Formula	Space group	System	Functional	Remark	Result
orthorhombic Mg₂CdS₃(010) surface	Cmc2₁, No. 36	-	DFT-r2SCAN	-	γ_surf 0.56 J m⁻²
a-Ge₀.₃₁Si₀.₀₉Te₀.₄₃S₀.₁₇	-	-	r2SCAN+rVV10	a learned potential made the glass; this method failed its lab check; its conductivities tend to be low	Allen-Feldman thermal conductivity at room temperature 0.139 W/m-K; α(300 K) 0.112 mm²/s
cubic LiGaRh₄O₈	F4̄3m, No. 216	hole-type charge carriers	r2SCAN+SOC	The undoped crystal's own electrons and holes change the coefficient by 10 μV/K or more up to 10¹⁹ per cm³ at 900 K, and the second set's often at heavier doping and lower temperature too. Those values, of which some even have their sign reversed, hang on the gap, and on giving electrons and holes the same relaxation time. r2SCAN usually makes a gap too narrow. HSE06 gives these bands a gap of 2.67 eV; The holes are so heavy that they may hop rather than move in bands, which the calculation assumes	maximum power factor per unit relaxation time (PF/τ) at room temperature 16 ×10¹⁰ W/(m K² s); maximum power factor per unit relaxation time (PF/τ) at 600 K 17 ×10¹⁰ W/(m K² s); maximum power factor per unit relaxation time (PF/τ) at 900 K 15 ×10¹⁰ W/(m K² s)
trigonal Pb₂SnSeTe₂(112̄0) surface	P3m1, No. 156	6.7-Å-thick slab	optB86b-vdW	-	surface IP 4.74 eV
orthorhombic K₂CdGeSe₃S	Cmc2₁, No. 36	-	DFT-r2SCAN	-	electron effective mass 0.51 m₀
hexagonal CsHfBr₃	P6₃/mmc, No. 194	-	DFT-PBEsol	-	V/N 31.2 Å³/atom
monoclinic ZnRhF₅	C2/c, No. 15	Cl substitutional on F (ClF), Wyckoff 4e, fractional coordinates (0, 0.12, 0.25), defect formation energy minimized over allowed chemical potentials	r2SCAN with HSE06 band edges	-	formation energy (charge 0, Fermi level at VBM) 0.58 eV
orthorhombic SrGa₂Te₄	Cccm, No. 66	T = 600 K	r2SCAN+rVV10	-	cutoff frequency for 50% of the phonon heat transport in 100 nm grains 36 cm^-1; cutoff frequency for 90% of the phonon heat transport in 100 nm grains 97 cm^-1